{"formula": "C16H7CuN9", "sg": "P-1", "xc": "r²SCAN+rVV10", "net magnetic moment [μB per formula unit]": 1.00}
{"formula": "RbPtSi", "sg": "P4/nmm", "xc": "vdW-DF3-opt2", "magnetic moment [μB/formula unit]": 0.00}
{"formula": "NaMg3AlTe5", "sg": "P2_13", "xc": "r²SCAN+rVV10", "magnetic moment [μB/formula unit]": 0.00}
{"formula": "selenium disulfide", "sg": "P-3m1", "xc": "HSE06+D3", "total magnetic moment [μB per formula unit]": 0.00}
{"formula": "Co2AlInO8", "sg": "P-1", "xc": "DFT-HSE06", "remark": "another spin order may be lower", "net magnetic moment per f.u. [Bohr magnetons]": 4.00}
{"formula": "Ti2CuCd", "sg": "P4mm", "xc": "DFT-r2SCAN", "net moment per formula unit [μB]": 0.00}
{"formula": "copper(II) sulfide", "sg": "C2/c", "xc": "DFT-PBE", "net moment per formula unit [μB]": 0.00}
{"formula": "K2Mn2STeSe", "sg": "Cm", "xc": "DFT-r2SCAN", "remark": "another spin order may be lower", "total magnetic moment [μB per formula unit]": 10.00}
{"formula": "Nd4Rh7Bi6", "sg": "Im-3m", "xc": "DFT-r2SCAN", "remark": "4f moments left out", "magnetic moment per formula unit [μB]": 0.00}
{"formula": "HfTa3C4", "sg": "P2/c", "xc": "DFT-r2SCAN", "magnetic moment [μB/formula unit]": 0.00}
{"formula": "Co5Al4Si", "sg": "P4/mmm", "xc": "DFT-HSE06", "magnetic moment [μB per formula unit]": 2.54}
{"formula": "L12 scandium trialuminide", "sg": "Pm-3m", "xc": "r²SCAN+rVV10", "magnetic moment per formula unit [μB]": 0.00}
{"formula": "V2Ti2O7", "sg": "Fd-3m", "xc": "BLYP", "remark": "another spin order may be lower", "magnetic moment [μB/formula unit]": 4.00}
{"formula": "LaScNi2Si2", "sg": "P-3m1", "xc": "DFT-r2SCAN", "magnetic moment [μB/formula unit]": 0.00}
{"formula": "ScPdSn", "sg": "P-62c", "xc": "DFT-r2SCAN", "total spin moment per formula unit [μB]": 0.00}
{"formula": "V3N2", "sg": "Pmn21", "xc": "DFT-r2SCAN", "net magnetic moment [μB/formula unit]": 0.00}
{"formula": "ReFeNi2", "sg": "P4/mmm", "xc": "DFT-r2SCAN", "remark": "the magnetic order is undecided", "magnetic moment per formula unit [μB]": 0.00}
{"formula": "MnCo2", "sg": "I4/mmm", "xc": "DFT-r2SCAN", "net moment per formula unit [μB]": 7.1}
{"formula": "HfW2O8", "sg": "C2/c", "xc": "r²SCAN+rVV10", "total magnetic moment per formula unit [μB]": 0.00}
{"formula": "Sr2Bi2O5", "sg": "P2_1/m", "xc": "DFT-HSE06", "magnetic moment [μB per formula unit]": 0.00}
{"formula": "BaPtTe2", "sg": "Cmcm", "xc": "r²SCAN+rVV10", "magnetic moment [μB per formula unit]": 0.00}
{"formula": "La4LuBiV6O24", "sg": "I-4m2", "xc": "DFT-r2SCAN", "magnetic moment [μB/formula unit]": 0.00}
{"formula": "SbTeSe3", "sg": "P-1", "xc": "r²SCAN+rVV10", "net magnetic moment per f.u. [Bohr magnetons]": 0.00}
{"formula": "Fe7Al2", "sg": "P-3m1", "xc": "DFT-r2SCAN", "magnetic moment [μB per formula unit]": 17.25}
{"formula": "Mg2ZnSe2S", "sg": "Cmc2_1", "xc": "r²SCAN+rVV10", "magnetic moment [μB/formula unit]": 0.00}
{"formula": "CaLaSbO", "sg": "P4/nmm", "xc": "r²SCAN+rVV10", "total spin moment per formula unit [μB]": 0.00}
{"formula": "La12CuNi5O24", "sg": "P-1", "xc": "r²SCAN+U", "remark": "the magnetic order is undecided", "total spin moment [μB/formula unit]": 1.00}
{"formula": "Co2VGa", "sg": "Fm-3m", "xc": "optB88-vdW", "magnetic moment [μB per formula unit]": 2.0}
{"formula": "RbK(O2)3", "sg": "C2/m", "xc": "DFT-r2SCAN", "M_tot [μB per formula unit]": 0.00}
{"formula": "Ru3Bi5", "sg": "Cmce", "xc": "r²SCAN+rVV10", "total magnetic moment [μB per formula unit]": 0.00}
{"formula": "Cs2NaFeF6", "sg": "Fm-3m", "xc": "DFT (LDA)", "remark": "other calculations of this phase find no net moment", "total spin moment [μB/formula unit]": 5.0}
{"formula": "Zn4MnO5", "sg": "P3m1", "xc": "r²SCAN+U", "net magnetic moment [μB/formula unit]": 0.00}